According to r2SCAN+rVV10 and r2SCAN, CdS (R3m) has a largest thickness-shear coupling k² of 6.4 %, a largest thin-film piezoelectric coefficient e31,f of 0.48 C/m2 and a maximum energy harvesting figure of merit of 2.8 GPa.
According to r2SCAN+rVV10 and HSE06, AgVP2Se6 (P1) has a largest thickness-shear coupling k² of 0.7 %, a largest thin-film piezoelectric coefficient e31,f of 0.21 C/m2 and a maximum energy harvesting figure of merit of 0.4 GPa.
According to r2SCAN+rVV10 and r2SCAN, CuInTeS (Cc) has a largest thickness-shear coupling k² of 0.6 %, a largest thin-film piezoelectric coefficient e31,f of 0.17 C/m2 and a maximum energy harvesting figure of merit of 0.2 GPa.
According to r2SCAN, BiTiNbO6 (P1) has a largest thickness-shear coupling k² of 2.1 %, a largest thin-film piezoelectric coefficient e31,f of 0.65 C/m2 and a maximum energy harvesting figure of merit of 1.5 GPa.
At the r2SCAN+rVV10 and r2SCAN level, BaAu2SnSeS3 (P1) shows a largest thickness-shear coupling k² of 1.6 %, a largest thin-film piezoelectric coefficient e31,f of 0.28 C/m2 and a maximum energy harvesting figure of merit of 0.66 GPa.
At the r2SCAN level, LiHgPO4 (P-421m) shows a largest thickness-shear coupling k² of 1.5 %, a largest thin-film piezoelectric coefficient e31,f of 0.19 C/m2 and a maximum energy harvesting figure of merit of 0.51 GPa.
According to r2SCAN+rVV10 and r2SCAN, Ag2CuVTe4 (P-42m) has a largest thickness-shear coupling k² of 3.0 %, a largest thin-film piezoelectric coefficient e31,f of 0.23 C/m2 and a maximum energy harvesting figure of merit of 0.56 GPa.
According to r2SCAN+rVV10 and r2SCAN, Y2Ag2Te3Se (Cm) has a largest thickness-shear coupling k² of 1.7 %, a largest thin-film piezoelectric coefficient e31,f of 0.51 C/m2 and a maximum energy harvesting figure of merit of 1.8 GPa.
According to r2SCAN, Hf2Ru3Sb2 (R3m) has a largest thickness-shear coupling k² of 0.3 %, a largest thin-film piezoelectric coefficient e31,f of 0.43 C/m2 and a maximum energy harvesting figure of merit of 0.5 GPa.
At the r2SCAN level, TiRuTe (F-43m) shows a largest thickness-shear coupling k² of 13.4 %, a largest thin-film piezoelectric coefficient e31,f of 1.93 C/m2 and a maximum energy harvesting figure of merit of 13.4 GPa.
According to r2SCAN, Pb4ZrTi3O12 (I4mm) has a largest thickness-shear coupling k² of 36.5 %, a largest thin-film piezoelectric coefficient e31,f of 3.90 C/m2 and a maximum energy harvesting figure of merit of 26.3 GPa.
At the r2SCAN and PBEsol+U level, AuGaCr4S8 (F-43m) shows a largest thickness-shear coupling k² of 0.3 %, a largest thin-film piezoelectric coefficient e31,f of 0.13 C/m2 and a maximum energy harvesting figure of merit of 0.15 GPa.
At the PBEsol+U level, rhombohedral BiFeO3 shows a largest thickness-shear coupling k² of 31.6 %, a largest thin-film piezoelectric coefficient e31,f of 3.61 C/m2 and a maximum energy harvesting figure of merit of 20.9 GPa.
According to r2SCAN+rVV10 and r2SCAN, 4H-SnS2 has a largest thickness-shear coupling k² of 0.2 %, a largest thin-film piezoelectric coefficient e31,f of 0.05 C/m2 and a maximum energy harvesting figure of merit of 0 GPa.
According to r2SCAN+rVV10 and r2SCAN, Zn2SnSe4 (I-42m) has a largest thickness-shear coupling k² of 0.7 %, a largest thin-film piezoelectric coefficient e31,f of 0.17 C/m2 and a maximum energy harvesting figure of merit of 0.3 GPa.
According to PBEsol+U, Pd2OF3 (Pm) has a largest thickness-shear coupling k² of 0.5 %, a largest thin-film piezoelectric coefficient e31,f of 0.20 C/m2 and a maximum energy harvesting figure of merit of 0.33 GPa.